crystal & symmetry & method & hull distance [meV/atom] & atomization energy per atom [eV per atom] & ρ$_{calc}$ [g cm⁻³] & energy of formation including the spin-orbit interaction [eV per atom] \\
\hline
SbCl$_{3}$F$_{6}$ & Cmce & r²SCAN+rVV10 & 0.0 & 2.87 & 3.27 & -1.664 \\